With GGA-PBEsol, we obtain for Ga₄Al₂N₅Sb (P3m1) a unit-cell volume of 162.4 Å³ and a number of formula units Z of 1.
Calculations on Mg₃W₅Ag₂ (Pmma) with r²SCAN yield a unit-cell volume (Z = 8) of 1352 Å³ and a volume per atom of 16.90 Å³.